| Formula | Symmetry | System | Theory | Mean specific surface energy of the Wulff polyhedron [J/m²] | Fraction of the Wulff shape covered by the predominant {hkl} family [%] | Wulff shape flatness | Elongation ratio of the Wulff shape | Wulff shape sphericity Ψ | E_form (5 nm NP) [eV/atom] |
|---|---|---|---|---|---|---|---|---|---|
| hexagonal thulium silver telluride (Tm6AgTe2) | No. 189 | face: (0 0 1) | r2SCAN | 0.92 | 53 | 1 | 1.25 | 0.94 | -0.518 |